{"formula": "HfIr", "sg": "No. 51", "xc": "PET-OMAD-S (machine-learned potential)", "lowest ω_opt(Γ) (< 0 if imaginary) [1/cm]": 47.26}
{"formula": "YAu4In", "sg": "No. 65", "xc": "GGA-PBEsol", "lowest ω_opt(Γ) (< 0 if imaginary) [1/cm]": 30.91, "total EPC strength λ": 0.407, "electron mean free path λ (300 K) [nm]": 8.040}
{"formula": "NbCoAg", "sg": "No. 194", "xc": "GGA-PBEsol", "lowest ω_opt(Γ) (< 0 if imaginary) [1/cm]": 48.17}
{"formula": "AuInTe2", "sg": "No. 122", "xc": "GGA-PBEsol", "lowest ω_opt(Γ) (< 0 if imaginary) [1/cm]": 21.88}
{"formula": "Mo2Si", "sg": "No. 140", "case": "lattice fixed to that of Ta2Si", "xc": "SevenNet-l3i5 (machine-learned potential)", "lowest ω_opt(Γ) (< 0 if imaginary) [1/cm]": 95.53}
{"formula": "MgSc3Pd2", "sg": "No. 123", "xc": "PET-MAD-S 1.6 (machine-learned potential)", "lowest ω_opt(Γ) (< 0 if imaginary) [1/cm]": 77.70}
{"formula": "Mg4SSe3", "sg": "Pm-3m", "case": "+1.6% uniaxial strain along [110]", "xc": "GGA-PBEsol", "lowest ω_opt(Γ) (< 0 if imaginary) [1/cm]": 78.36}
{"formula": "Ba2In2O5", "sg": "No. 123", "xc": "DFT-LDA", "lowest ω_opt(Γ) (< 0 if imaginary) [1/cm]": 52.58}
{"formula": "ordered Sr0.5Ca0.5TiN2", "sg": "No. 99", "xc": "GGA-PBEsol", "lowest ω_opt(Γ) (< 0 if imaginary) [1/cm]": 109.1}
{"formula": "Y2RhAuAl4", "sg": "No. 38", "xc": "GGA-PBEsol", "lowest ω_opt(Γ) (< 0 if imaginary) [1/cm]": 96.37, "total EPC strength λ": 0.332, "electron mean free path λ (300 K) [nm]": 7.045}
{"formula": "CsLi2AsBr6", "sg": "No. 148", "xc": "PET-MAD-S 1.6 (machine-learned potential)", "lowest ω_opt(Γ) (< 0 if imaginary) [1/cm]": 32.98}
{"formula": "Al4AsP3", "sg": "Amm2", "xc": "GGA-PBEsol", "lowest ω_opt(Γ) (< 0 if imaginary) [1/cm]": 81.54, "mean high-frequency relative permittivity": 8.633, "directionally averaged long-wavelength refractive index": 2.938}
{"formula": "YZnSn2", "sg": "No. 129", "xc": "MACE-MPA-0 (machine-learned potential)", "lowest ω_opt(Γ) (< 0 if imaginary) [1/cm]": 48.09}
{"formula": "Al3AsSb2", "sg": "I-4m2", "case": "+3% uniaxial strain along [001]", "xc": "GGA-PBEsol", "lowest ω_opt(Γ) (< 0 if imaginary) [1/cm]": 59.61, "average lattice thermal conductivity at 300 K [W/(m K)]": 28.19, "κ_lat ⊥ c at 300 K [W/(m K)]": 30.27, "direction-averaged lattice contribution to the thermal conductivity at 300 K with every element isotopically pure [W/(m K)]": 28.71}
{"formula": "Hf2S", "sg": "No. 194", "case": "-0.75% (0001) biaxial strain", "xc": "HSE", "lowest ω_opt(Γ) (< 0 if imaginary) [1/cm]": 80.67}
{"formula": "Ti3Mo4", "sg": "R3m", "xc": "GGA-PBEsol", "lowest ω_opt(Γ) (< 0 if imaginary) [1/cm]": 143.0, "basal-plane ρe-ph at 300 K [μΩ cm]": 36.92, "ρc (phonon-limited, 300 K) [μΩ cm]": 37.71, "total EPC strength λ": 0.574, "electron mean free path λ (300 K) [nm]": 2.994}